| Crystal | Space group | System | Method | Remark | Result |
|---|---|---|---|---|---|
| Mg2ZnO3 | Immm | +3.6% shear strain between [010] and [100] | PBEsol | without LO-TO splitting | maximum zone-center phonon frequency (no LO-TO splitting) 489 cm-1 |
| rock-salt SnSe | Fm-3m | - | PBEsol | - | maximum phonon frequency at Γ (simulation cell) 89.40 cm-1 |
| RbZn₂NpBr₈ | R3̄ | - | r²SCAN+rVV10 | - | energy above the ground-state hull 54 meV atom⁻¹; cohesive energy 3.20 eV per atom; density 4.72 g/cm3; ΔE_f with SOC -1.428 eV per atom |
| NpH₂Br | R3̄m | - | r²SCAN+rVV10 shifted to the HSE06 gap | - | n(E ⊥ c) at 589 nm 2.57; refractive index at 589 nm for light polarized along c 2.36 |
| NaAg₂RhCl₈ | P1̄ | - | HSE06 | - | maximum absolute site-projected moment within Ag spheres 0.40 μ_B; maximum absolute site-projected moment within Cl spheres 0.15 μ_B |
| Ba₂SnBi₂ | Immm | - | PBEsol | without LO-TO splitting | maximum zone-center phonon frequency (no LO-TO splitting) 111 cm-1 |
| Zr₃S₂Se₄ | - | V_Se (q = 0) defect (site 2 of 2) in a sheet, pure-element reservoirs, 27-atom supercell | MACE-MPA-0 (machine-learned potential) | - | formation enthalpy 2.2 eV |
| Al0.5625Ga0.4375Sb/AlAs0.1875Sb0.8125 on GaSb(001) | - | - | HSE06 + spin-orbit coupling | - | CBO (AlAs₀.₁₈₇₅Sb₀.₈₁₂₅ relative to Al₀.₅₆₂₅Ga₀.₄₃₇₅Sb) -0.087 eV; VBO (Al₀.₅₆₂₅Ga₀.₄₃₇₅Sb relative to AlAs₀.₁₈₇₅Sb₀.₈₁₂₅) 0.295 eV; calculated band gap E_g of Al₀.₅₆₂₅Ga₀.₄₃₇₅Sb 1.232 eV; calculated band gap E_g of AlAs₀.₁₈₇₅Sb₀.₈₁₂₅ 1.441 eV |
| Ca₂(O₂)F₅ | Cmmm | - | r²SCAN | has imaginary modes | frequency of the most unstable phonon mode -137 cm-1 |
| Nb₄W₃Rh | Pmmm | - | r²SCAN | - | width of the energy range where the principal components of Re ε differ in sign 0.00 eV; mean imaginary part of the interband dielectric function from 800 to 2500 nm 62 |
| columbite CuNb₂O₆ | - | - | r²SCAN | - | Δa/a (%) per 1% ΔV/V 0.35; percent change in lattice parameter b per 1% change in volume 0.20; percent expansion of the c axis for 1% volume expansion 0.46 |
| YScZrO₅ | P2₁/c | - | r²SCAN | - | net magnetization 0.0 μB/atom |
| Sc₂TiCo₅B₂ | P4/mbm | - | r²SCAN | - | bulk modulus B 178 GPa |
| In₂MnZnF₆ | Fm3̄m | biaxially strained by +2% in the (110) plane, cell otherwise fixed | HSE06 | - | lowest optical phonon frequency at Γ (imaginary shown as negative) -33.64 cm-1 |
| Li₂PaF₆ | P3̄1m | - | HSE06 | - | calculated energy band gap 3.8 eV |
| alpha-NaCuPO₄ | - | - | r²SCAN+U | - | Cu quadrupolar coupling constant C_Q (absolute value) 81.9 MHz; Cu NQR frequency ν_NQR (highest line) 43.7 MHz; zz component of the P electric-field-gradient tensor in its principal axis system 1.19 ×10²¹ V/m²; asymmetry parameter of the electric field gradient at P 0.60 |
| YTi₄N₅ | R3̄m | (101̄7) facet | r²SCAN | - | E_vac − E_F 2.3 eV |
| PaFeAsN | P4/nmm | - | r²SCAN | - | V/N 16 Å³ per atom |
| TlLa₂NiO₆ | P2₁/c | - | r²SCAN+U | - | effective valence band density of states (300 K) 2.4e+19 cm^-3; spacing between the uppermost valence band and the next one of like spin 0.65 eV; energy separation between the spin-up and spin-down valence-band maxima 0.72 eV |
| Co2IrGa | F-43m | - | r²SCAN | - | magnetisation μ_0M 0.90 T |
| BiTeF | P6₃mc | -1% (0001) biaxial strain | PBEsol | - | ΔE vs. the undeformed cell 1.285 meV atom⁻¹; mean in-plane stress σ_∥ (positive = tensile) -0.792 GPa |
| MgHgTe2 | Pmn21 | (100) surface, 4.6 Å film | r²SCAN | - | surface ionization potential (IP) 5.7 eV |
| BaMg2NiIn | P4/mmm | - | r²SCAN | - | V/N 26 Å³ per atom |
| NbW2Mo | Immm | - | r²SCAN | - | plasma energy ħω_p 6.87 eV; root-mean-square Fermi velocity 8.58 ×10⁵ m/s; bulk resistivity × electron mean free path 9.59 ×10⁻¹⁶ Ω m²; lowest Drude plasma frequency 6.51 eV; ω_p,max 7.05 eV; figure of merit ρλ along the optimal transport axis 9.12 ×10⁻¹⁶ Ω m² |